Simulation summary

* L12 Pd3Sn (Pm-3m), Mo substituting for Pd, 1 in 24: DFT-HSE06 (remark: doubtful) net μ_spin per cell 0.250 Bohr magnetons, largest atomic spin magnetic moment 0.285 Bohr magnetons